First-principles data

Compound  Space group  Method  Result
tetragonal MnCuInAl  P4mm, no. 99  GGA-PBE  volume of the conventional unit cell 61.07 Å³; number of atoms in the cell 4
trigonal Cu3Al2  P-3m1, no. 164  r²SCAN  volume of the unit cell (5 atoms) 69.75 Å³
tetragonal Zr2CuSb3  P-4m2, no. 115  r²SCAN+rVV10  unit cell volume (6 atoms) 131.5 Å³; volume per atom 21.92 Å³
rhombohedral CaGdPTe  R3m, no. 160  SevenNet-0 (machine-learned potential)  cell volume (hexagonal axes) 336.4 Å³; number of atoms in the cell 12
Fe17InO24  Imm2  r²SCAN+U  conventional cell volume (84 atoms) 917.3 Å³
triclinic BaAu2SnSe3S  P1, no. 1  HSE06  conventional cell volume 237.1 Å³; number of formula units Z 1; volume per atom 29.64 Å³
monoclinic CePmCl5  P2_1/m, no. 11  r²SCAN+U  volume of the conventional unit cell 380.8 Å³; number of formula units Z 2
monoclinic CaS2  C2/c, no. 15  MACE-MPA-0 (machine-learned potential)  unit cell volume (12 atoms) 272.1 Å³; volume per atom 22.68 Å³
orthorhombic Cd(NH3)2Cl2  Cmm2, no. 35  r²SCAN+rVV10  conventional cell volume 260.3 Å³; number of formula units Z 2
orthorhombic AlPb2NbO6  Amm2, no. 38  MACE-MPA-0 (machine-learned potential)  unit-cell volume (20 atoms) 260.0 Å³; volume per atom 13.00 Å³
tetragonal NbGe2  I4/mmm, no. 139  r²SCAN  unit-cell volume 97.58 Å³; number of formula units Z 2
tetragonal Nb2Cu  I4/mcm, no. 140  AM05  volume of the unit cell 189.1 Å³; number of formula units Z 4
hexagonal YZnSn  P6_3/mmc, no. 194  r²SCAN  unit cell volume (Z = 2) 135.1 Å³
orthorhombic In5N2P3  Imm2, no. 44  MACE-MPA-0 (machine-learned potential)  unit cell volume (Z = 2) 434.9 Å³; volume per atom 21.74 Å³
MgCdSTe  Pmc21  MACE-MPA-0 (machine-learned potential)  conventional cell volume 239.5 Å³; number of formula units Z 2
monoclinic AgGa15Ge4Sb8Te4  Cm, no. 8  r²SCAN+rVV10  unit cell volume (Z = 2) 1751 Å³